DFT (r2SCAN) predicts that Na2VI3F (Immm) has a unit cell volume (Z = 2) of 401.6 Å³.
r²SCAN+D4 predicts that Au2Sb3 (R-3m) has a unit cell volume (hexagonal axes, 30 atoms) of 719.4 Å³ and a volume per atom of 23.98 Å³.